Crystal & Space group & Case & Method & Remark & Result \\
\hline
K4NdDy3Te8 & R-3m & Dy and Nd on each other's sites, charge: 0 & r2SCAN+rVV10 & - & formation energy of a pair of neighbouring anti-site defects -0.02 eV \\
AgF₆NaPb & P4₂nm & - & DFT (r2SCAN) & - & calculated Eg (direct) 0.95 eV; calculated band gap including spin-orbit coupling 0.77 eV \\
BaF₅Y & P4/mmm & -1.5% biaxial strain parallel to (001) & DFT (r2SCAN) & - & static dielectric constant ε0 10.9 \\
Bi₂CuPaS₆ & R3 & - & r2SCAN+rVV10 & - & formation energy per atom -0.83 eV per atom \\
KNaO₅SmTa & P4/nmm & Na on the K site (NaK) & r2SCAN with HSE06 band edges & 4f levels left out & (+/0) defect level above the top of the valence band 0.98 eV; donor ionization energy (+/0) 4.10 eV \\
AgAlCd₂Te₄ & I4̄2m & - & HSE06 + spin-orbit coupling & - & intrinsic σ/τ at 900 K 0.00019 ×10¹⁸ per Ω m s \\
MgBr₂/Mo₀.₇₅W₀.₂₅Te₂ vdW heterojunction & - & - & r2SCAN+rVV10 with HSE06 band edges & - & CBO (top layer − the bottom layer) 1.47 eV \\
TiCu5Zn6 & Immm & - & DFT (r2SCAN) & - & plasma frequency 3.56 eV; root-mean-square Fermi velocity 4.58 ×10⁵ m/s; ρλ 18.9 ×10⁻¹⁶ Ω m²; smallest principal plasma frequency 2.55 eV; maximum plasma frequency 4.92 eV; electrical resistivity times electron mean free path (ρ·λ) for transport along the best axis 10.3 ×10⁻¹⁶ Ω m² \\